We ran r²SCAN+U on BaTm2NiO5 (Pnma) and found that its stiffness matrix element C44 is 63.9 GPa, its stiffness matrix element C55 is 106 GPa and its stiffness matrix element C66 is 60.2 GPa.
When GdCBr (C2/m) is calculated with r²SCAN+rVV10, the stiffness matrix element C11 is 79.1 GPa, the stiffness matrix element C12 is 19.5 GPa, the stiffness matrix element C13 is 17.3 GPa, the stiffness matrix element C22 is 102 GPa, the stiffness matrix element C23 is 14.1 GPa and the stiffness matrix element C33 is 39.8 GPa.
When Sc2Pt4Al3 (Cmce) is calculated with r2SCAN (remark: elastically unstable), the stiffness matrix element C44 is 56.3 GPa, the stiffness matrix element C55 is 91.2 GPa and the stiffness matrix element C66 is -9.0 GPa.
We ran r2SCAN on SrBi2F8 (C2/m) (remark: elastically unstable) and found that its stiffness matrix element C46 is 7.3 GPa.
When CaIr5Zn7 (Imm2) is calculated with r2SCAN, the stiffness matrix element C11 is 280 GPa, the stiffness matrix element C12 is 131 GPa, the stiffness matrix element C13 is 90.0 GPa, the stiffness matrix element C22 is 269 GPa, the stiffness matrix element C23 is 62.7 GPa and the stiffness matrix element C33 is 252 GPa.
We ran r2SCAN on Sr3Ga2GeSi (Imm2) and found that its stiffness matrix element C11 is 119 GPa, its stiffness matrix element C12 is 16.7 GPa, its stiffness matrix element C13 is 21.1 GPa, its stiffness matrix element C22 is 85.8 GPa, its stiffness matrix element C23 is 23.2 GPa and its stiffness matrix element C33 is 93.5 GPa.
We ran r2SCAN on quaternary Heusler MnCoRhSn (F-43m) and found that its stiffness matrix element C11 is 227 GPa, its stiffness matrix element C12 is 139 GPa and its stiffness matrix element C44 is 108 GPa.
When Ni8Sb (I4/mmm) is calculated with r2SCAN, the stiffness matrix element C11 is 337 GPa, the stiffness matrix element C12 is 106 GPa, the stiffness matrix element C13 is 158 GPa, the stiffness matrix element C33 is 280 GPa, the stiffness matrix element C44 is 110 GPa and the stiffness matrix element C66 is 46.8 GPa.
We ran r2SCAN on YbAuCd (Pnma) and found that its stiffness matrix element C11 is 92.6 GPa, its stiffness matrix element C12 is 62.9 GPa, its stiffness matrix element C13 is 43.5 GPa, its stiffness matrix element C22 is 90.6 GPa, its stiffness matrix element C23 is 62.2 GPa and its stiffness matrix element C33 is 117 GPa.
We ran r2SCAN on Ti3CoPd2 (P4/mmm) and found that its stiffness matrix element C11 is 192 GPa, its stiffness matrix element C12 is 114 GPa, its stiffness matrix element C13 is 145 GPa, its stiffness matrix element C33 is 221 GPa, its stiffness matrix element C44 is 67.8 GPa and its stiffness matrix element C66 is 55.5 GPa.
We ran r2SCAN on Ru3Si (P4/mmm) and found that its stiffness matrix element C11 is 545 GPa, its stiffness matrix element C12 is 144 GPa, its stiffness matrix element C13 is 220 GPa, its stiffness matrix element C33 is 480 GPa, its stiffness matrix element C44 is 217 GPa and its stiffness matrix element C66 is 173 GPa.
We ran r2SCAN on BaNb2O6 (barium metaniobate) (C2221) and found that its stiffness matrix element C11 is 158 GPa, its stiffness matrix element C12 is 39.4 GPa, its stiffness matrix element C13 is 30.7 GPa, its stiffness matrix element C22 is 227 GPa, its stiffness matrix element C23 is 86.9 GPa and its stiffness matrix element C33 is 202 GPa.
We ran r2SCAN on La2Mg5Ag5 (Pmmm) and found that its stiffness matrix element C11 is 93.0 GPa, its stiffness matrix element C12 is 42.9 GPa, its stiffness matrix element C13 is 53.2 GPa, its stiffness matrix element C22 is 86.0 GPa, its stiffness matrix element C23 is 36.3 GPa and its stiffness matrix element C33 is 87.2 GPa.
When VCrB2 (Amm2) is calculated with r2SCAN, the stiffness matrix element C11 is 624 GPa, the stiffness matrix element C12 is 176 GPa, the stiffness matrix element C13 is 129 GPa, the stiffness matrix element C22 is 523 GPa, the stiffness matrix element C23 is 164 GPa and the stiffness matrix element C33 is 647 GPa.
When Fe3CoAs4 (Pm) is calculated with r2SCAN, the stiffness matrix element C44 is 78.1 GPa, the stiffness matrix element C55 is 105 GPa, the stiffness matrix element C66 is 109 GPa, the stiffness matrix element C15 is -5.6 GPa, the stiffness matrix element C25 is -1.4 GPa and the stiffness matrix element C35 is -0.9 GPa.
When Na2UO2(P2O7) (Pna21) is calculated with r2SCAN, the stiffness matrix element C44 is 9.0 GPa, the stiffness matrix element C55 is 27.1 GPa and the stiffness matrix element C66 is 22.2 GPa.